formula  symmetry  case  functional  remark  result
LuIr3B2  P6/mmm  -  r2SCAN+SOC  The undoped crystal's own electrons and holes change the coefficient by 10 μV/K or more up to 10²¹ per cm³ at 300 K, up to 10²¹ at 600 K and up to 10²¹ at 900 K, and the second set's often at heavier doping and lower temperature too. Those values, of which some even have their sign reversed, hang on the overlap, and on giving electrons and holes the same relaxation time. r2SCAN can close a real gap  undoped Seebeck coefficient (300 K) -11 μV/K; undoped Seebeck coefficient (600 K) -21 μV/K; undoped Seebeck coefficient (900 K) -29 μV/K
IrRh$_3$Sc$_4$  #139  (116) facet  r²SCAN  -  work function 3.74 eV
Hf$_2$MgSc  #99  -  r²SCAN  -  states at Fermi level with spin-orbit coupling 0.73 per eV per atom; cohesive energy with spin-orbit coupling 4.42 eV/atom
cubic antiperovskite Ba$_3$BiN  -  -  r2SCAN+rVV10  -  computed band gap 0.07 eV
a-Fe$_{70}$B$_{22}$Nb$_8$  -  -  r²SCAN  a learned potential made the glass; this method failed its lab check  vibrational thermal conductivity at 300 K 0.85 W/(m K)
LiNaSn$_2$Te$_3$  #186  -  r2SCANh  -  computed band gap 1.53 eV
MnS$_3$Zr  #11  at a temperature of 600 K  r²SCAN  -  lattice thermal conductivity within one 100 nm grain (a) 1.1 W/(m K); lattice thermal conductivity within one 100 nm grain (b) 2.1 W/(m K); lattice thermal conductivity within one 100 nm grain (c) 1.9 W/(m K)
CaGa2O4  Pna21  electrons  r2SCAN+SOC  -  Seebeck coefficient at 600 K (doping 1e+18 per cm³) -457 μV/K; Seebeck coefficient at 600 K (doping 1e+19 per cm³) -263 μV/K; Seebeck coefficient at 600 K (doping 1e+20 per cm³) -100 μV/K
C17H19NO2  Cc  -  r2SCAN+rVV10  -  mean Bader charge (C) 0.12 e; mean Bader charge (H) 0.08 e; mean Bader charge (O) -1.17 e; mean Bader charge (N) -1.08 e
TeZn  -  migration of the Cl$_{\mathrm{Te}}$–v$_{\mathrm{Te}}$ pair, zinc-blende, q=+1  RPA+ on r2SCAN's orbitals  this method missed its lab check  migration barrier (in all three dimensions) 2.09 eV
NaO$_2$Ru  #227  -  SCAN  -  computed band gap 0.00 eV
Ru$_5$SiV$_4$  #123  -  r²SCAN  -  wavelength (dip in reflectance) 730 nm; reflectance (dip in reflectance) 56 %
GaIrOs$_3$Si$_3$  #146  -  r2SCAN+rVV10  -  density 14.01 g/cm³; cohesive energy 6.71 eV/atom
O$_5$Se$_2$Y$_2$Zr$_2$  #139  -  r²SCAN  -  energy above hull 43 meV/atom; cohesive energy 6.81 eV/atom; density 5.18 g/cm³
Sm-Cu-Ag compound SmCu4Ag  No. 216  (110) facet, a half layer of Cu termination above SmCu2Ag  r²SCAN  -  outer atoms move out from slab middle (Cu) -0.20 Å
NTaV  #156  neutral Va$_{\mathrm{V}}$, simulation box of 27 atoms  HSE06  -  density of states within about 0.4 eV of the Fermi level 0.374 states/eV per atom